Within r2SCAN, HfZrP2 (P-6m2) (remark: metallic, and in good metals electrons carry most of the heat) is found to have a bulk modulus divided by modulus of rigidity of 1.67, a longitudinal sound velocity of 5.94 km s⁻¹, a sound velocity v_T (shear mode) of 3.42 km s⁻¹, an average sound velocity of 3.80 km s⁻¹, a T_Debye of 429 K and a glass limit of κ_lat of 1.0 W m-1 K-1. LaBN2 (R-3c, no. 167) was studied in r2SCAN, where its bulk modulus divided by modulus of rigidity equals 2.59, its longitudinal sound velocity equals 6.20 km s⁻¹, its sound velocity v_T (shear mode) equals 3.13 km s⁻¹, its average sound velocity equals 3.51 km s⁻¹, its T_Debye equals 443 K and its glass limit of κ_lat equals 1.3 W m-1 K-1.